DFT results

compound & space group & functional & result \\
\hline
Nb$_{2}$MoTe$_{4}$ & P6$_{3}$/m & r²SCAN+rVV10 & cell volume (42 atoms) 1071 Å³ \\
Hf$_{5}$VC$_{6}$ & C2/m & PBEsol & conventional cell volume 279.4 Å³; number of formula units Z 2 \\